DFT results

Task: estimate the PBEsol result for W₄Mo₃ [#160].
Answer: calculated band gap 0.00 eV

Task: estimate the r2SCAN+rVV10 with HSE06 band edges result for cobalt replacing zirconium in ZrOTe [#129] (under the most favorable growth conditions for the defect).
Answer: formation energy with Fermi level at valence band top (charge 0) 3.07 eV, formation energy with Fermi level at valence band top (charge -1) 3.42 eV and formation energy with Fermi level at valence band top (charge -3) 4.96 eV